First-principles data

r²SCAN predicts that NaBiSi₂O₆ (space group C2/c) has a quadrupole coupling size (Bi) of 326 MHz, a highest NQR line (Bi) of 50.6 MHz, a field gradient Vzz (Si) of -3.46 ×10²¹ V/m² and a field gradient's asymmetry (Si) of 0.46.
r²SCAN gives Li₂ZnN₂H₂ (space group Pbcn) a quadrupole coupling size (N) of 2.44 MHz, a highest NQR line (N) of 2.44 MHz, a field gradient Vzz (H) of 3.70 ×10²¹ V/m², a field gradient's asymmetry (H) of 0.05, a quadrupole coupling size (H) of 0.256 MHz and a highest NQR line (H) of 0.195 MHz.
r²SCAN predicts that Zn₂GaCr₃Se₈ (space group R3̄m) has a quadrupole coupling size (Ga) of 1.83 MHz, a highest NQR line (Ga) of 0.915 MHz, a field gradient Vzz (Cr) of 0.85 ×10²¹ V/m², a field gradient's asymmetry (Cr) of 0.93, a quadrupole coupling size (Cr) of 3.08 MHz and a highest NQR line (Cr) of 1.75 MHz.
r²SCAN+rVV10 predicts that Cs₂Hg₃Ge₂S₈ (space group P1̄) has a quadrupole coupling size (Ge) of 9.91 MHz and a highest NQR line (Ge) of 1.61 MHz.